DFT results

When SrRh<sub>2</sub>Bi<sub>2</sub> in P2<sub>1</sub>/m is calculated with PBEsol, the cell volume is 236.6 Å³ and the number of formula units Z is 2.